First-principles data

Task: estimate the r²SCAN result for AuGe in P63/mmc.
Answer: formation energy 0.1 eV/atom

Q: What does SevenNet-0 (machine-learned potential) give for Na2InBi in Cmcm?
A: The formation energy is -0.3 eV/atom.

Task: estimate the r2SCAN+U result for KFe(SO4)2·H2O in P21/m.
Answer: formation energy -1.7 eV/atom

Task: estimate the r²SCAN result for Ag₂AuY₃ in P4/mmm.
Answer: formation energy -0.5 eV/atom

Q: What does r²SCAN give for SSc₄Se₂Si in P2/m?
A: The formation energy is -1.7 eV/atom.

Task: estimate the PET-OMAD-S (machine-learned potential) result for Ga2Al2BSb5 in R3m.
Answer: formation energy 0.1 eV/atom

Task: estimate the r²SCAN result for Au₂Se₂Y₇ in Imm2.
Answer: formation energy -1.1 eV/atom

Task: estimate the r2SCAN+rVV10 result for Cd₂MgTe₃ in Cc.
Answer: formation energy -0.7 eV/atom